Calculated properties

r2SCAN meta-GGA gives TbMg3 in Fm-3m an interband contribution to ε_2 at 0.5 eV of 4.9, an interband contribution to ε_2 at 0.75 eV of 14, an interband contribution to ε_2 at 1 eV of 38, an interband contribution to ε_2 at 1.25 eV of 42, an interband contribution to ε_2 at 1.5 eV of 24 and an interband contribution to ε_2 at 2 eV of 19.
r2SCAN meta-GGA predicts that V2B3 in Cmcm has an interband contribution to ε_2 at 3 eV of 16 and an interband contribution to ε_2 at 5 eV of 9.8.
r2SCAN meta-GGA predicts that Ba3Pd4Zn2 in C2/m has an interband contribution to ε_2 at 3 eV of 8.9 and an interband contribution to ε_2 at 5 eV of 4.3.
r²SCAN+rVV10 predicts that rhombohedral Ti2AsTe2 in R-3m, no. 166 has an interband contribution to ε_2 at 0.5 eV of 15, an interband contribution to ε_2 at 0.75 eV of 15, an interband contribution to ε_2 at 1 eV of 10, an interband contribution to ε_2 at 1.25 eV of 16, an interband contribution to ε_2 at 1.5 eV of 16 and an interband contribution to ε_2 at 2 eV of 14.
r2SCAN meta-GGA gives tetragonal Y2AgZnAs2O2 in P-4m2, no. 115 an interband contribution to ε_2 at 0.5 eV of 12, an interband contribution to ε_2 at 0.75 eV of 6.2, an interband contribution to ε_2 at 1 eV of 4.3, an interband contribution to ε_2 at 1.25 eV of 3.6, an interband contribution to ε_2 at 1.5 eV of 3.6 and an interband contribution to ε_2 at 2 eV of 0.94.
r²SCAN+rVV10 gives orthorhombic La2InBi in Cmcm, no. 63 an interband contribution to ε_2 at 0.5 eV of 13, an interband contribution to ε_2 at 0.75 eV of 15, an interband contribution to ε_2 at 1 eV of 14, an interband contribution to ε_2 at 1.25 eV of 13, an interband contribution to ε_2 at 1.5 eV of 14 and an interband contribution to ε_2 at 2 eV of 14.
r2SCAN meta-GGA predicts that tetragonal Pd15InBi4 in P4/mmm, no. 123 has an interband contribution to ε_2 at 3 eV of 12 and an interband contribution to ε_2 at 5 eV of 6.9.
r2SCAN meta-GGA predicts that tetragonal Zr3PdIn4 in P4/mmm, no. 123 has an interband contribution to ε_2 at 0.5 eV of 54, an interband contribution to ε_2 at 0.75 eV of 41, an interband contribution to ε_2 at 1 eV of 30, an interband contribution to ε_2 at 1.25 eV of 21, an interband contribution to ε_2 at 1.5 eV of 18 and an interband contribution to ε_2 at 2 eV of 16.
r2SCAN meta-GGA gives monoclinic Ta6O in C2/m, no. 12 an interband contribution to ε_2 at 0.5 eV of 49, an interband contribution to ε_2 at 0.75 eV of 42, an interband contribution to ε_2 at 1 eV of 40, an interband contribution to ε_2 at 1.25 eV of 36, an interband contribution to ε_2 at 1.5 eV of 31 and an interband contribution to ε_2 at 2 eV of 24.
r2SCAN meta-GGA predicts that orthorhombic Nb2Co3Ni3 in Pmmm, no. 47 has an interband contribution to ε_2 at 3 eV of 30 and an interband contribution to ε_2 at 5 eV of 7.8.
r²SCAN+rVV10 gives tetragonal Ba2SrAg3Bi4 in P-4m2, no. 115 an interband contribution to ε_2 at 0.5 eV of 15, an interband contribution to ε_2 at 0.75 eV of 9.4, an interband contribution to ε_2 at 1 eV of 7.6, an interband contribution to ε_2 at 1.25 eV of 5.9, an interband contribution to ε_2 at 1.5 eV of 7.7 and an interband contribution to ε_2 at 2 eV of 14.
r2SCAN meta-GGA predicts that orthorhombic Mg2NiPdGa4 in Amm2, no. 38 has an interband contribution to ε_2 at 3 eV of 18 and an interband contribution to ε_2 at 5 eV of 6.1.
r2SCAN meta-GGA gives trigonal Ta2Nb in P-3m1, no. 164 an interband contribution to ε_2 at 0.5 eV of 144, an interband contribution to ε_2 at 0.75 eV of 37, an interband contribution to ε_2 at 1 eV of 17, an interband contribution to ε_2 at 1.25 eV of 13, an interband contribution to ε_2 at 1.5 eV of 11 and an interband contribution to ε_2 at 2 eV of 9.3.
r2SCAN meta-GGA gives orthorhombic Zr2MoGe6 in C222, no. 21 an interband contribution to ε_2 at 0.5 eV of 49, an interband contribution to ε_2 at 0.75 eV of 38, an interband contribution to ε_2 at 1 eV of 37, an interband contribution to ε_2 at 1.25 eV of 31, an interband contribution to ε_2 at 1.5 eV of 26 and an interband contribution to ε_2 at 2 eV of 29.
r2SCAN meta-GGA gives monoclinic La2Ni3Si2 in C2/m, no. 12 an interband contribution to ε_2 at 3 eV of 11 and an interband contribution to ε_2 at 5 eV of 7.4.
r2SCAN meta-GGA gives hexagonal La2IrAl3 in P63/mmc, no. 194 an interband contribution to ε_2 at 0.5 eV of 24, an interband contribution to ε_2 at 0.75 eV of 32, an interband contribution to ε_2 at 1 eV of 25, an interband contribution to ε_2 at 1.25 eV of 24, an interband contribution to ε_2 at 1.5 eV of 23 and an interband contribution to ε_2 at 2 eV of 31.